Simulation summary

DFT (r2SCAN) gives CaSnRuO6 [P-31c] a magnitude of the O quadrupole coupling constant of 2.78 MHz and a highest nuclear quadrupole resonance frequency of oxygen of 0.790 MHz.
DFT (r2SCAN) predicts that ordered LaZn2In0.5Ga1.5 [P-4m2] has a magnitude of the In quadrupole coupling constant of 247 MHz and a highest nuclear quadrupole resonance frequency of indium of 41.2 MHz.
DFT (r2SCAN) predicts that CoPd2Al2 [Cmmm] has a magnitude of the Pd quadrupole coupling constant of 22.4 MHz, a highest nuclear quadrupole resonance frequency of palladium of 6.49 MHz, an electric field gradient (EFG) Vzz at aluminum nuclei of 0.08 ×10²¹ V/m², an aluminum electric field gradient (EFG) asymmetry parameter of 0.34, a magnitude of the Al quadrupole coupling constant of 0.269 MHz and a highest nuclear quadrupole resonance frequency of aluminum of 0.079 MHz.
r²SCAN+U+rVV10 predicts that KCo2SbCl8 [R-3] has a magnitude of the Co quadrupole coupling constant of 8.61 MHz, a highest nuclear quadrupole resonance frequency of cobalt of 1.85 MHz, an electric field gradient (EFG) Vzz at antimony nuclei of -0.59 ×10²¹ V/m², an antimony electric field gradient (EFG) asymmetry parameter of 0.00, a magnitude of the Sb quadrupole coupling constant of 7.75 MHz and a highest nuclear quadrupole resonance frequency of antimony of 2.32 MHz.
DFT (r2SCAN) predicts that Y2Rh2Ga [C2/c] has a magnitude of the Ga quadrupole coupling constant of 24.8 MHz and a highest nuclear quadrupole resonance frequency of gallium of 12.4 MHz.
DFT (r2SCAN) predicts that Ba2Ni4InSn [P-3m1] has a magnitude of the In quadrupole coupling constant of 455 MHz, a highest nuclear quadrupole resonance frequency of indium of 75.8 MHz, an electric field gradient (EFG) Vzz at tin nuclei of 19.2 ×10²¹ V/m² and a tin electric field gradient (EFG) asymmetry parameter of 0.00.
DFT (r2SCAN) gives CrPd6Sb [P4/mmm] a magnitude of the Sb quadrupole coupling constant of 4.81 MHz and a highest nuclear quadrupole resonance frequency of antimony of 1.44 MHz.
DFT (r2SCAN) gives LaMgPt4Ga2 [R-3m] a magnitude of the Mg quadrupole coupling constant of 0.943 MHz, a highest nuclear quadrupole resonance frequency of magnesium of 0.283 MHz, an electric field gradient (EFG) Vzz at gallium nuclei of 6.01 ×10²¹ V/m², a gallium electric field gradient (EFG) asymmetry parameter of 0.00, a magnitude of the Ga quadrupole coupling constant of 24.8 MHz and a highest nuclear quadrupole resonance frequency of gallium of 12.4 MHz.
DFT (r2SCAN) predicts that VRuIrPt [Pmmm] has a magnitude of the Ru quadrupole coupling constant of 31.3 MHz and a highest nuclear quadrupole resonance frequency of ruthenium of 8.96 MHz.
DFT (r2SCAN) predicts that Ca2HfH8 [Imm2] has a magnitude of the Hf quadrupole coupling constant of 2353 MHz and a highest nuclear quadrupole resonance frequency of hafnium of 503 MHz.
r²SCAN+U predicts that LaTi2O5 [Pmmn] has a magnitude of the Ti quadrupole coupling constant of 29.1 MHz and a highest nuclear quadrupole resonance frequency of titanium of 6.10 MHz.
DFT (r2SCAN) predicts that La2MnRh3P4 [P-4m2] has a magnitude of the Mn quadrupole coupling constant of 7.25 MHz and a highest nuclear quadrupole resonance frequency of manganese of 2.12 MHz.
DFT (r2SCAN) predicts that BaRu(BO3)2 [R-3] has a magnitude of the Ru quadrupole coupling constant of 234 MHz, a highest nuclear quadrupole resonance frequency of ruthenium of 70.2 MHz, an electric field gradient (EFG) Vzz at boron nuclei of 2.67 ×10²¹ V/m², a boron electric field gradient (EFG) asymmetry parameter of 0.00, a magnitude of the B quadrupole coupling constant of 2.62 MHz and a highest nuclear quadrupole resonance frequency of boron of 1.31 MHz.
DFT (r2SCAN) gives ScMn2CP [Cmcm] a magnitude of the Mn quadrupole coupling constant of 25.2 MHz, a highest nuclear quadrupole resonance frequency of manganese of 7.15 MHz, an electric field gradient (EFG) Vzz at carbon nuclei of -2.40 ×10²¹ V/m², a carbon electric field gradient (EFG) asymmetry parameter of 0.11, an electric field gradient (EFG) Vzz at phosphorus nuclei of 2.38 ×10²¹ V/m² and a phosphorus electric field gradient (EFG) asymmetry parameter of 0.38.
DFT (r2SCAN) gives TiVMoCo [P4mm] a magnitude of the V quadrupole coupling constant of 1.56 MHz, a highest nuclear quadrupole resonance frequency of vanadium of 0.335 MHz, an electric field gradient (EFG) Vzz at molybdenum nuclei of 5.22 ×10²¹ V/m², a molybdenum electric field gradient (EFG) asymmetry parameter of 0.00, a magnitude of the Mo quadrupole coupling constant of 2.78 MHz and a highest nuclear quadrupole resonance frequency of molybdenum of 0.833 MHz.
r²SCAN+rVV10 gives SrLaCuTe3 [P21/m] a magnitude of the La quadrupole coupling constant of 9.78 MHz, a highest nuclear quadrupole resonance frequency of lanthanum of 2.08 MHz, an electric field gradient (EFG) Vzz at copper nuclei of 1.40 ×10²¹ V/m², a copper electric field gradient (EFG) asymmetry parameter of 0.09, a magnitude of the Cu quadrupole coupling constant of 7.45 MHz and a highest nuclear quadrupole resonance frequency of copper of 3.73 MHz.
r²SCAN+rVV10 predicts that C2H10N2O6P2Zn2 [P21/c] has a magnitude of the Zn quadrupole coupling constant of 7.62 MHz, a highest nuclear quadrupole resonance frequency of zinc of 2.26 MHz, an electric field gradient (EFG) Vzz at carbon nuclei of 2.85 ×10²¹ V/m², a carbon electric field gradient (EFG) asymmetry parameter of 0.37, an electric field gradient (EFG) Vzz at phosphorus nuclei of -1.31 ×10²¹ V/m² and a phosphorus electric field gradient (EFG) asymmetry parameter of 0.50.
r²SCAN+rVV10 gives Cs2Th(SH)2S2 [P-1] a magnitude of the Th quadrupole coupling constant of 1709 MHz, a highest nuclear quadrupole resonance frequency of thorium of 475 MHz, an electric field gradient (EFG) Vzz at hydrogen nuclei of 2.17 ×10²¹ V/m², a hydrogen electric field gradient (EFG) asymmetry parameter of 0.04, a magnitude of the H quadrupole coupling constant of 0.150 MHz and a highest nuclear quadrupole resonance frequency of hydrogen of 0.114 MHz.
DFT (r2SCAN) predicts that CaMgIn4 [Immm] has a magnitude of the Mg quadrupole coupling constant of 4.94 MHz, a highest nuclear quadrupole resonance frequency of magnesium of 1.34 MHz, an electric field gradient (EFG) Vzz at indium nuclei of 4.77 ×10²¹ V/m², an indium electric field gradient (EFG) asymmetry parameter of 0.26, a magnitude of the In quadrupole coupling constant of 89.0 MHz and a highest nuclear quadrupole resonance frequency of indium of 14.8 MHz.
r²SCAN+rVV10 gives C7H5ClO2Ru [P21/c] a magnitude of the Cl quadrupole coupling constant of 41.4 MHz and a highest nuclear quadrupole resonance frequency of chlorine of 20.7 MHz.
DFT (r2SCAN) gives TaNiB [Pnma] a magnitude of the Ni quadrupole coupling constant of 10.6 MHz, a highest nuclear quadrupole resonance frequency of nickel of 5.31 MHz, an electric field gradient (EFG) Vzz at boron nuclei of 0.51 ×10²¹ V/m², a boron electric field gradient (EFG) asymmetry parameter of 0.46, a magnitude of the B quadrupole coupling constant of 0.499 MHz and a highest nuclear quadrupole resonance frequency of boron of 0.258 MHz.
DFT (r2SCAN) gives BaCu2CrS4 [I222] a magnitude of the Cu quadrupole coupling constant of 44.1 MHz, a highest nuclear quadrupole resonance frequency of copper of 22.0 MHz, an electric field gradient (EFG) Vzz at chromium nuclei of 1.73 ×10²¹ V/m², a chromium electric field gradient (EFG) asymmetry parameter of 0.80, a magnitude of the Cr quadrupole coupling constant of 6.28 MHz and a highest nuclear quadrupole resonance frequency of chromium of 3.46 MHz.
r²SCAN+U predicts that RbLiCoO3 [Cmcm] has a magnitude of the Li quadrupole coupling constant of 0.047 MHz, a highest nuclear quadrupole resonance frequency of lithium of 0.025 MHz, an electric field gradient (EFG) Vzz at cobalt nuclei of 6.33 ×10²¹ V/m², a cobalt electric field gradient (EFG) asymmetry parameter of 0.14, a magnitude of the Co quadrupole coupling constant of 64.3 MHz and a highest nuclear quadrupole resonance frequency of cobalt of 13.7 MHz.
r²SCAN+rVV10 gives Ac2SnO2 [I4/mmm] a magnitude of the O quadrupole coupling constant of 0.540 MHz and a highest nuclear quadrupole resonance frequency of oxygen of 0.162 MHz.
DFT (r2SCAN) gives Hf4RuCu [P4/mmm] a magnitude of the Cu quadrupole coupling constant of 19.1 MHz and a highest nuclear quadrupole resonance frequency of copper of 9.57 MHz.
DFT (r2SCAN) gives Sr2MgRhO6 [I4/m] a magnitude of the Mg quadrupole coupling constant of 0.747 MHz, a highest nuclear quadrupole resonance frequency of magnesium of 0.224 MHz, an electric field gradient (EFG) Vzz at rhodium nuclei of 1.03 ×10²¹ V/m² and a rhodium electric field gradient (EFG) asymmetry parameter of 0.00.
r²SCAN+U gives Na2CoGeO4 [Pmn21] a magnitude of the Co quadrupole coupling constant of 29.4 MHz, a highest nuclear quadrupole resonance frequency of cobalt of 5.67 MHz, an electric field gradient (EFG) Vzz at germanium nuclei of -1.69 ×10²¹ V/m², a germanium electric field gradient (EFG) asymmetry parameter of 0.75, a magnitude of the Ge quadrupole coupling constant of 8.03 MHz and a highest nuclear quadrupole resonance frequency of germanium of 1.27 MHz.
DFT (r2SCAN) predicts that Mg6PdZn [I4/mmm] has a magnitude of the Zn quadrupole coupling constant of 3.52 MHz and a highest nuclear quadrupole resonance frequency of zinc of 1.06 MHz.
DFT (r2SCAN) gives MgAs2 [I4122] a magnitude of the As quadrupole coupling constant of 192 MHz and a highest nuclear quadrupole resonance frequency of arsenic of 101 MHz.
r²SCAN+rVV10 gives K3Br2Cl [P-3m1] a magnitude of the Cl quadrupole coupling constant of 1.31 MHz and a highest nuclear quadrupole resonance frequency of chlorine of 0.657 MHz.
DFT (r2SCAN) gives CaPt2ZnSi2 [P-3m1] a magnitude of the Zn quadrupole coupling constant of 8.17 MHz, a highest nuclear quadrupole resonance frequency of zinc of 2.45 MHz, an electric field gradient (EFG) Vzz at silicon nuclei of 3.95 ×10²¹ V/m² and a silicon electric field gradient (EFG) asymmetry parameter of 0.00.
DFT (r2SCAN) gives Ti3Pd2Zn [Pmmm] a magnitude of the Zn quadrupole coupling constant of 13.2 MHz and a highest nuclear quadrupole resonance frequency of zinc of 3.88 MHz.